DFT results

With PBEsol, we obtain for aluminium monosulfide (Pnnm, orthorhombic) a unit cell volume (Z = 4) of 181.0 Å³ and a volume per atom of 22.62 Å³.

Calculations on B2NP (Pmc2_1, orthorhombic) with LDA yield a unit cell volume of 67.33 Å³ and a number of formula units Z of 2.

With r2SCAN, we obtain for O2PbSr (P-3m1, trigonal) a unit cell volume of 137.8 Å³ and a number of formula units Z of 2.

With PBE, we obtain for LaMnSi (P4/nmm, tetragonal) a unit cell volume (Z = 2) of 125.8 Å³.

With AM05, we obtain for niobium tin carbide MAX phase a unit cell volume of 125.0 Å³ and a number of formula units Z of 2.

Calculations on Al2InP2Sb (I-4m2, tetragonal) with PBE yield a unit cell volume (Z = 2) of 308.1 Å³.

With r2SCAN+rVV10, we obtain for CaCl3Na (Imm2, orthorhombic) a unit cell volume of 263.5 Å³ and a number of formula units Z of 2.

With SevenNet-0 (machine-learned potential), we obtain for Ba2O6TaTi (P4/mmm, tetragonal) a unit cell volume of 137.4 Å³ and a number of formula units Z of 1.